Computed values

Compound, Space group, Functional, Remark, Result
AgAt, F4̄3m, r²SCAN+rVV10, -, unit cell volume (Z = 4) 300.3 Å³; volume per atom 37.54 Å³
SbSeBr, P3m1, rVV10, -, unit-cell volume (Z = 1) 91.63 Å³; volume per atom 30.54 Å³
Ca₃S₂Se, P3̄m1, WC, -, conventional cell volume 140.3 Å³; number of atoms in the cell 6
Li₂CaRu₃P₃ (lithium calcium ruthenium phosphide), P4/nmm, r²SCAN, -, volume of the unit cell (Z = 2) 296.3 Å³
α-Cs₃Sb₂Cl₉, P321, GGA-PBEsol, -, volume of the unit cell 457.2 Å³; number of atoms in the cell 14
ordered Ta₁.₇₅Nb₀.₂₅Au, I4mm, HISS, -, volume of the unit cell 422.1 Å³; number of atoms in the cell 24
KAgSe (potassium silver selenide), P6₃/mmc, r²SCAN, -, unit cell volume (Z = 2) 163.6 Å³
Mn₅Ga intermetallic, Cmmm, MACE-MPA-0 (machine-learned potential), doubtful: it relaxed to a cell whose proportions differ from the given one's by over 8%, unit cell volume (12 atoms) 142.0 Å³